First-principles data

YHfN in P-6m2, no. 187 by r2SCAN meta-GGA => width of the photon-energy interval showing hyperbolic behaviour 0.00 eV, chroma √(a*² + b*²) 7, CIELAB lightness 71, colour coordinate a* -3, CIE 1976 colour parameter b* 6, minimum principal-axis plasma energy ħω_p,min 2.51 eV